r²SCAN+rVV10 gives Ba2BiSb in Amm2, No. 38 a states at the Fermi level per eV per atom of its element (Ba 5d) of 0.13, a states at the Fermi level per eV per atom of its element (Bi 6s) of 0.031, a states at the Fermi level per eV per atom of its element (Bi 6p) of 0.45, a states at the Fermi level per eV per atom of its element (Sb 5s) of 0.013 and a states at the Fermi level per eV per atom of its element (Sb 5p) of 0.21.
r²SCAN+D3(BJ) predicts that a two-dimensional structure of BiSbTe3 in R3m, No. 160 (3 ML) has a calculated smallest direct gap of 0.609 eV.
r²SCAN+rVV10 predicts that the B2 TiTc(110)/orthorhombic palladium diselenide (001) interface (remark: this method failed a lab check: work of separation) has a work of separation of 2.89 J/m².
DFT-r2SCAN gives Hf2Te in C2/m, No. 12 a density of 11.15 g/cm³, an energy above competing phases of 18 meV/atom, a cohesive energy of 5.56 eV/atom and a states at Fermi level of 0.59 per eV per atom.
TASK predicts that A15 Nb3Pt in Pm-3n, No. 223 has a density of states within about 0.4 eV of the Fermi level of 1.003 states/eV per atom.
r²SCAN+rVV10 predicts that C12H10N2S2Sn in P-1, No. 2 has an energy of formation of 0.10 eV per atom.
DFT-r2SCAN predicts that Ag7Te in Fm-3m, No. 225 has a states at the Fermi level of 0.25 per eV per atom.
DFT-r2SCAN gives Y3Ru2Ga in P4/mmm, No. 123 a field gradient Vzz (Ru) of 1.63 ×10²¹ V/m², a field gradient's asymmetry (Ru) of 0.00, a quadrupole coupling size (Ru) of 18.1 MHz, a highest NQR line (Ru) of 5.43 MHz, a field gradient Vzz (Ga) of -0.79 ×10²¹ V/m² and a field gradient's asymmetry (Ga) of 0.00.